First-principles data

## cubic ZrIrCo<sub>4</sub> (space group No. 216), +1.5% uniaxial strain along [001]
LDA results
energy relative to the unstrained structure: 1.710 meV per atom
uniaxial stress (tension positive): 3.507 GPa

## cubic BaSi<sub>2</sub> (space group No. 212)
HSE06 results
theoretical bandgap energy: 0.37 eV
lab value: BaSi2 (orthorhombic): band gap = 1.3 eV (polycrystal, resistivity vs temperature)

## monoclinic LiMnBr<sub>3</sub> (space group No. 11)
r2SCAN+U+rVV10 shifted to the HSE06 gap results
direct-transition absorption onset at α = 1 × 10⁴ cm⁻¹: 4.92 eV
theoretical absorption onset relative to the band gap: 0.24 eV
direct-transition absorption onset at α = 10 × 10⁴ cm⁻¹: 5.58 eV
direct contribution to the absorption coefficient at 589 nm: 0.00 per μm
ideal PCE at 0.5 μm absorber thickness (direct transitions only): 0.0 %

## LiSrPuCl6 (space group P-31c)
r2SCAN+rVV10 results
Pu-projected spin moment magnitude from a calculation with spin-orbit coupling: 4.54 μB
net spin moment with SOC: 4.86 μB per formula unit

## LaRu2RhB2 (space group Cmmm)
r²SCAN results
λ at the reflectance dip: 500 nm
reflectivity at the dip: 44 %

## Mg2ZnTe3 (space group Cc), wavelength: 355, thickness: 2000, diameter: 80, bias: 5, gap: HSE06, bands: semilocal, hole mobility: 270, shift: 0.58
a device simulation on DFT inputs results
remark: with an input set by hand
hole mobility in the photodiode: 270.0 cm² V⁻¹ s⁻¹

## monoclinic Zr<sub>2</sub>Rh<sub>2</sub>BiSb (space group No. 6)
r²SCAN results
CBM effective mass: 1.40 mₑ

## trigonal ordered Ga<sub>0.625</sub>Sc<sub>0.375</sub>N (space group No. 156)
r2SCAN+rVV10 results
enthalpy of formation: -1.11 eV per atom

## cubic YScIr<sub>2</sub> (space group No. 225)
r²SCAN results
theoretical bandgap energy: 0.00 eV

## Ti2GeSi3 (space group Pmmn), at 300 K
r²SCAN results
v<sub>median</sub> of heat carriers along the axis of largest κ: 2.5 km s⁻¹
median relaxation time of heat-carrying phonons along the highest-κ direction: 7.5 ps

## tetragonal Zr<sub>2</sub>NbAu (space group No. 123)
r2SCAN+SOC results
enthalpy of formation: -0.32 eV per atom

## CaYO(BO3) (space group Pnma), B 1s core level, reference: ZrB2, in space group 191
r²SCAN results
E<sub>B</sub> referred to the valence-band maximum (VBM): 189.06 eV
core-level shift: 1.16 eV
core-level binding energy shift due to initial-state effects: -1.74 eV
core-level shift due to final-state effects: 2.90 eV